Simulation summary

Task: estimate the r²SCAN result for HfGa (space group Cmcm, #63).
Answer: distance to the convex hull 0.0 meV/atom, cohesive energy E_c 5.20 eV per atom, electronic density of states at the Fermi level N(E_F) 0.45 per eV per atom, bare linear specific-heat coefficient γ_b 2.14 mJ/(mol K²), ρ_calc 11.16 g/cm^3 and formation energy E_f calculated with spin–orbit coupling (SOC) -0.603 eV per atom

Q: What does PBEsol+DMFT give for Sc₃Ir₂Co (101̄0) (space group P3̄m1, #164) (thickness t = 7.7 Å)?
A: The electronic specific heat coefficient C_el/T is 14.730 mJ/(mol K²).

Q: What does PET-OMat, anharmonic (SCPH), on a structure that the potential relaxed and DFT didn't give for Cu2Hg2AsI3 (space group P-4m2) (temperature: 600)?
A: The vibrational free energy at 600 K from SCPH with a machine-learned potential is -273.6 meV/atom, the SCPH vibrational entropy S_vib at 600 K (MLIP) is 551.2 J/(mol K) and the σ^A (600 K, SCPH, MLIP, no zero-point motion) is 0.59.

Task: estimate the r²SCAN result for Ga2O(PO4) (space group P-1).
Answer: S_vib at 50 K 7.2 J/(mol K), S_vib at 100 K 30.4 J/(mol K), S_vib at 200 K 83.2 J/(mol K), S_vib at 298 K 131.2 J/(mol K), S_vib at 600 K 241.6 J/(mol K) and S_vib at 1000 K 335.2 J/(mol K)

Task: estimate the r²SCAN result for K₂Mo₂O₇ (space group P1̄, #2).
Answer: Cv (T = 50 K) 56 J/(mol K), Cv (T = 100 K) 114 J/(mol K), Cv (T = 200 K) 178 J/(mol K), Cv (T = 298 K) 210 J/(mol K), Cv (T = 600 K) 252 J/(mol K) and Cv (T = 1000 K) 265 J/(mol K)

Task: estimate the r²SCAN result for Ca₂Ni₁₆In (space group R3m, #160).
Answer: distance to the convex hull 40 meV/atom, cohesive energy E_c 4.31 eV per atom, electronic density of states at the Fermi level N(E_F) 1.07 per eV per atom, bare linear specific-heat coefficient γ_b 48.1 mJ/(mol K²) and ρ_calc 7.77 g/cm^3

Q: What does r²SCAN give for CaNiP₂ (space group I4̄m2, #119)?
A: The distance to the convex hull is 94 meV/atom, the cohesive energy E_c is 4.22 eV per atom, the electronic density of states at the Fermi level N(E_F) is 0.52 per eV per atom, the bare linear specific-heat coefficient γ_b is 4.92 mJ/(mol K²) and the ρ_calc is 3.93 g/cm^3.

Q: What does r2SCAN+rVV10 give for InSnSbSe (space group R3m, #160)?
A: The Cv (T = 50 K) is 50.4 J/(mol K), the Cv (T = 100 K) is 80.4 J/(mol K), the Cv (T = 200 K) is 94.0 J/(mol K), the Cv (T = 298 K) is 97.2 J/(mol K), the Cv (T = 600 K) is 99.2 J/(mol K) and the Cv (T = 1000 K) is 99.6 J/(mol K).

Task: estimate the r²SCAN result for Ca2Pt4InAl3 (space group P-4m2).
Answer: distance to the convex hull 51 meV/atom, cohesive energy E_c 5.01 eV per atom, electronic density of states at the Fermi level N(E_F) 0.42 per eV per atom, bare linear specific-heat coefficient γ_b 10.0 mJ/(mol K²), ρ_calc 8.96 g/cm^3 and formation energy E_f calculated with spin–orbit coupling (SOC) -0.982 eV per atom

Q: What does r²SCAN give for WPt₂Ge₃ (space group Pmc2₁, #26)?
A: The distance to the convex hull is 77 meV/atom, the cohesive energy E_c is 5.42 eV per atom, the electronic density of states at the Fermi level N(E_F) is 0.20 per eV per atom, the bare linear specific-heat coefficient γ_b is 2.76 mJ/(mol K²), the ρ_calc is 13.75 g/cm^3 and the formation energy E_f calculated with spin–orbit coupling (SOC) is -0.231 eV per atom.

Q: What does r²SCAN give for La₄Ag₃Zn₂ (space group P3̄m1, #164)?
A: The distance to the convex hull is 80 meV/atom, the cohesive energy E_c is 3.26 eV per atom, the electronic density of states at the Fermi level N(E_F) is 0.76 per eV per atom, the bare linear specific-heat coefficient γ_b is 16.20 mJ/(mol K²) and the ρ_calc is 7.29 g/cm^3.

Task: estimate the r²SCAN result for Sc₄Co₄Ga (space group C2/m, #12).
Answer: distance to the convex hull 119 meV/atom, cohesive energy E_c 4.49 eV per atom, electronic density of states at the Fermi level N(E_F) 0.69 per eV per atom, bare linear specific-heat coefficient γ_b 14.67 mJ/(mol K²) and ρ_calc 5.48 g/cm^3